Simulation summary

At the r2SCAN meta-GGA level, trigonal Zr<sub>3</sub>Co<sub>8</sub>Ga (space group No. 156) shows a cell volume V of 162.5 Å³, a number of atoms in the cell of 12 and a volume per atom of 13.54 Å³.
At the DFT (PBEsol) level, orthorhombic TaAl (space group No. 65) shows a unit-cell volume of 65.40 Å³ and a number of atoms in the cell of 4.
According to r2SCAN+rVV10, La3Al2Sn2 (space group Immm) has a unit-cell volume of 404.3 Å³ and a number of atoms in the cell of 14.
According to HSE12s, trigonal InAl<sub>3</sub>N<sub>2</sub>As<sub>2</sub> (space group No. 156) has a conventional cell volume (8 atoms) of 138.7 Å³ and a volume per atom of 17.34 Å³.
According to r2SCAN meta-GGA, trigonal WAlSi (space group No. 153) has a conventional cell volume of 127.4 Å³ and a number of formula units Z of 3.
At the r2SCANh level, LaAgO2 (space group R-3m) shows a unit-cell volume (hexagonal axes, 12 atoms) of 232.7 Å³.
At the r2SCAN meta-GGA level, tetragonal LuGa<sub>2</sub>Al<sub>2</sub> (space group No. 139) shows a cell volume V (10 atoms) of 183.2 Å³ and a volume per atom of 18.32 Å³.
At the HSE06 hybrid DFT level, tetragonal CuGaSnS<sub>4</sub> (space group No. 82) shows a conventional cell volume (14 atoms) of 312.9 Å³ and a volume per atom of 22.35 Å³.